First-principles data

Fe1 O6 Sr2 Ta1, (010) slab, about 11 Å thick, with Se for the outermost O; DFT-PBEsol; density of states within about 0.2 eV of the Fermi level 0.279 states/eV per atom; spin polarisation near the Fermi level -78.85 %; largest spin moment on one atom 3.655 μB
trigonal Ag₂BaS₂(0001)/rhombohedral KDyS₂(101̄1), coincidence cell 3; r2SCAN+rVV10; work of separation 0.589 J/m²; shortest distance across 2.39 Å; interface dipole 1.72 eV
Hf3 Te1 [No. 129]; r2SCAN+rVV10; formation energy -0.39 eV per atom
Ce1 Ga2 Zn2 [No. 139]; DFT-r2SCAN; reflectance (450 nm) 56 %; reflectance (550 nm) 57 %; reflectance (633 nm) 57 %; reflectance (650 nm) 56 %
Au1 Sb1 Te1 [No. 15]; HSE06+SOC; undoped Seebeck coefficient (best conducting, 300 K) -116 μV/K; undoped Seebeck coefficient (best conducting, 600 K) -131 μV/K; undoped Seebeck coefficient (best conducting, 900 K) -124 μV/K; undoped Seebeck coefficient (second, 300 K) 208 μV/K; undoped Seebeck coefficient (second, 600 K) 76 μV/K; undoped Seebeck coefficient (second, 900 K) 26 μV/K
MgNiO2 [R-3m], at 600 K; r2SCAN+U; median free path (heat carriers) 14 nm; median speed (heat carriers) 4.4 km/s; median lifetime (heat carriers) 2.9 ps
alpha-aluminium arsenate; r2SCAN shifted to the HSE06 gap; onset of direct absorption at 1 per μm 7.04 eV; calculated onset above band gap 0.76 eV; onset of direct absorption at 10 per μm 7.36 eV; direct absorption at 589 nm 0.00 per μm; efficiency of an ideal solar cell 0.5 μm thick by direct absorption 0.0 %
Ge1 Os1 Sc1 [No. 189], neutral vacant Os site, 27-atom cell; DFT-HSE06; density of states within about 0.4 eV of the Fermi level 0.245 states/eV per atom